Calculated properties

| crystal | space group | functional | enthalpy of formation [eV atom⁻¹] |
|---|---|---|---|
| trigonal TiW₂ | P3̄m1, trigonal | GGA-PBE | -0.05 |
| BeBON | R3m | GGA-PBE | -1.83 |
| orthorhombic NaPtSi | Pnma, orthorhombic | r2SCAN+rVV10 | -0.58 |
| Na4C2N4H2(CN2) | C2 | r²SCAN | -0.38 |
| AlSbI5 | C2/m | r2SCAN+D4 | -0.53 |
| orthorhombic CoAsTe | Pbca, orthorhombic | r²SCAN | -0.22 |
| tetragonal Pd₂PtIn | I4/mmm, tetragonal | r²SCAN | -0.47 |
| rhombohedral Ti₂Mo₂N₃ | R3̄m, rhombohedral | r²SCAN | -1.24 |
| triclinic Pb₂PrI₇ | P1̄, triclinic | r2SCAN+rVV10 | -1.04 |
| antiperovskite Ti₃InN | - | PET-OMAD-S (machine-learned potential) | -1.01 |
| tetragonal Rb₂NaBN₂ | I4/mmm, tetragonal | r²SCAN | -0.41 |
| monoclinic AgBiSeS | Cc, monoclinic | r2SCAN+D4 | -0.30 |
| rhombohedral ZrNbC | R3m, rhombohedral | GGA-PBEsol | -0.57 |
| La3Ge2Cl3 | C2/m | r2SCAN+rVV10 | -1.89 |
| monoclinic ZrTiNb₂S₈ | C2/m, monoclinic | r²SCAN | -1.38 |
| D022 NbPd3 | I4/mmm | PBE+rVV10L | -0.44 |
| rhombohedral Mg₂Ru₄SnSb | R3̄m, rhombohedral | r²SCAN | -0.18 |
| rhombohedral lead indium tantalate (Pb₂InTaO₆) | R3, rhombohedral | HSE06 | -1.87 |
| triclinic CrTiO₃ | P1̄, triclinic | r2SCAN+rVV10 | -2.84 |
| hexagonal VMoB₄ | P6/mmm, hexagonal | r²SCAN | -0.52 |
| cubic ordered Sr₀.₇₅Ca₀.₂₅S | Pm3̄m, cubic | PET-OMAD-S (machine-learned potential) | -2.19 |
| half-Heusler YAuPb | - | r²SCAN | -0.82 |
| tetragonal Pd₂CuIn | I4/mmm, tetragonal | GGA-PBEsol | -0.42 |
| tetragonal Li₄SeO₅ | I4/m, tetragonal | r²SCAN | -1.65 |